Calculated properties

the platinum nickel silicide Pt₂Ni₃Si₄ [P3m1] was studied in PET-OMat-S (machine-learned potential), where its volume of the unit cell (Z = 1) equals 128.0 Å³. Within r²SCAN, the zirconium tin oxide ZrSn₂O₆ [P4₂/mnm] is found to have a volume of the conventional unit cell of 222.8 Å³ and a number of atoms in the cell of 18.